DFT results

1. Tc3Co on amorphous HfO2: r²SCAN (remark: a learned potential made the glass; this method failed a lab check: effective work function on HfO₂) eWF 4.153 eV
2. Pb3Pt on amorphous Al2O3: r²SCAN (remark: a learned potential made the glass; this method failed a lab check: effective work function on HfO₂) eWF 4.061 eV
3. largely disordered CrZr–HfO2 interface, with 4.5 O/nm² at the interface: r²SCAN (remark: a learned potential made the glass; this method failed its lab check) eWF 3.559 eV
4. Be3Zr on amorphous ZrO2: r²SCAN (remark: a learned potential made the glass; this method failed a lab check: effective work function on HfO₂) eWF 3.727 eV